Calculated properties

ScGa3O6 (R-3); MACE-MPA-0+D3(BJ) (machine-learned potential); volume of the unit cell (hexagonal axes, 60 atoms): 617.6 Å³
Yb2O2S (P-3m1); r2SCAN meta-GGA; volume of the unit cell (Z = 1): 77.85 Å³
NiPd5GeSi2 (Amm2); DFT (PBEsol); volume of the unit cell: 246.7 Å³; number of atoms in the cell: 18; volume per atom: 13.71 Å³
Fe3Mn3Ge2 (P-6m2); r2SCAN meta-GGA; volume of the unit cell: 104.2 Å³; number of atoms in the cell: 8; volume per atom: 13.02 Å³
Al4NiCo2 (Cm); DFT (PBEsol); volume of the unit cell (14 atoms): 169.9 Å³; volume per atom: 12.13 Å³
Ag3CrSe4 (P-43m); HSE06 hybrid DFT (remark: doubtful: the cell isn't fully relaxed); volume of the unit cell: 251.6 Å³; number of formula units Z: 1
Nb4CN3 (Cmm2); PET-OMat-S (machine-learned potential); volume of the unit cell: 180.2 Å³; number of atoms in the cell: 16
AlGaIr4Ni2 (P4/mmm); r²SCAN+rVV10 (remark: doubtful); volume of the unit cell: 104.2 Å³; number of atoms in the cell: 8
ZnMgO2 (R-3m); r2SCAN meta-GGA; volume of the unit cell (hexagonal axes): 114.1 Å³; number of formula units Z: 3; volume per atom: 9.504 Å³
Al4Ga4N7As (Cm); PET-OMat-S (machine-learned potential); volume of the unit cell (Z = 2): 396.5 Å³
Si2BON3 (Pmn21); r2SCAN meta-GGA; volume of the unit cell: 349.4 Å³; number of formula units Z: 4; volume per atom: 12.48 Å³
SnSe2 (C2/m); rev-vdW-DF2; volume of the unit cell (Z = 6): 471.7 Å³
rock-salt ZrC (Fm-3m); rev-vdW-DF2; volume of the unit cell: 103.5 Å³; number of atoms in the cell: 8
TiPb2F8 (C2/m); r2SCAN meta-GGA; volume of the unit cell (Z = 2): 351.8 Å³
AuAgSrGe2 (I-4m2); HSE06 hybrid DFT; volume of the unit cell (Z = 2): 215.1 Å³
C3H8N4O2 (P21/c); r²SCAN+rVV10; volume of the unit cell: 567.1 Å³; number of atoms in the cell: 68
MoCrO6 (Imm2); r²SCAN+U; volume of the unit cell: 247.8 Å³; number of atoms in the cell: 16; volume per atom: 15.49 Å³
Hf3O5 (P63/mmc); r2SCAN meta-GGA; volume of the unit cell (Z = 2): 193.4 Å³
Ti4CuBi2 (I4/mcm); DFT (PBEsol); volume of the unit cell (Z = 4): 529.1 Å³
fluorite-type Al2Cu (Fm-3m); r2SCAN meta-GGA; volume of the unit cell (Z = 4): 188.6 Å³; volume per atom: 15.72 Å³
Ni2Fe7 (P-3m1); EAM (force field); volume of the unit cell (Z = 1): 105.2 Å³
GeAs2Te4 (R-3m); r²SCAN+rVV10+SOC; volume of the unit cell (hexagonal axes): 583.3 Å³; number of atoms in the cell: 21
pyrite-type Bi2Pt (Pa-3); DFT (PBEsol); volume of the unit cell: 303.1 Å³; number of atoms in the cell: 12; volume per atom: 25.26 Å³
ZrPbSc2O6 (R3); DFT (PBEsol); volume of the unit cell (hexagonal axes): 387.6 Å³; number of formula units Z: 3; volume per atom: 12.92 Å³